Simulation summary

formula & space group & functional & bulk elastic modulus [GPa] \\
\hline
orthorhombic Ca$_3$Fe$_2$N$_4$ & Imm2 & r2SCAN & 78 \\
tetragonal TbPO$_4$ & - & LAK, Reuss's bound, as under hydrostatic pressure & 149 \\
trigonal CdSb$_4$Te$_4$ & P$\bar{3}$m1 & r2SCAN+rVV10 & 33 \\
Hf5ZrN4 & C2/m & r2SCAN & 212 \\
AlSiP3 & Pnma & r2SCAN & 92 \\
orthorhombic YNiIn$_2$ & Cmcm & r2SCAN+rVV10 & 93 \\
orthorhombic Mo$_2$IrNi & Cmmm & PBEsol & 300 \\
triclinic Li$_7$Nb$_{12}$O$_{24}$ & P$\bar{1}$ & MACE-MPA-0 (machine-learned potential) & 150 \\
monoclinic CdAlGaSe$_2$Te$_2$ & C2 & PBEsol & 34 \\
trigonal Zr$_6$N & P$\bar{3}$1m & r2SCAN & 111 \\
tetragonal LaGaO$_2$S & P4mm & SevenNet-l3i5+D3(BJ) (machine-learned potential) & 93 \\
monoclinic Au$_2$SbP$_2$ & C2/m & r2SCAN & 83 \\
orthorhombic Ca$_{12}$Zn$_5$In & Immm & r2SCAN & 26 \\
K2Cu3(SeO3)4 & P-1 & r2SCAN+U & 29 \\
Y6ZnTe3S2 & C2/m & r2SCAN+rVV10 & 71 \\
tetragonal Ti$_2$CrMn$_5$B$_2$ & P4/mbm & r2SCAN & 135 \\
orthorhombic Sr$_2$Ir$_2$Zn & Immm & r2SCAN & 81 \\
monoclinic Ta$_4$BS$_5$ & C2/m & r2SCAN & 93 \\
triclinic Ni$_5$(SeO$_3$)$_4$Br$_2$ & P$\bar{1}$ & r2SCAN+U & 58 \\
rhombohedral InHf$_2$(PO$_4$)$_3$ & R$\bar{3}$c & r2SCAN & 131 \\
monoclinic In$_3$AsTeSe$_2$ & Cm & r2SCAN+rVV10 & 32 \\
triclinic Cu$_3$ZnFe$_8$O$_{16}$ & P1 & r2SCAN+U & 185 \\
monoclinic CdAl$_4$Sb$_4$S & Cm & r2SCAN+rVV10 & 56 \\
BeMg4Se5 & I-4 & PET-OMAD-S (machine-learned potential) & 50 \\
cubic TiCrRhZn & F$\bar{4}$3m & r2SCAN & 165 \\
MgNbCuNi & F-43m & PBEsol & 148 \\
monoclinic CuPdP$_2$O$_7$ & C2/c & r2SCAN & 64 \\
hexagonal Hf$_3$Ni$_2$RhGa$_3$ & P$\bar{6}$2m & r2SCAN & 166 \\
Rb3InSi5O12(OH)2 & Cc & r2SCAN & 48 \\
monoclinic NaOH & P2$_1$/m & r2SCAN+rVV10 & 36 \\
monoclinic W$_2$P$_3$ & C2/m & PET-OMat-S (machine-learned potential) & 127 \\
tetragonal CaNiGeSi$_2$ & I4mm & r2SCAN & 98 \\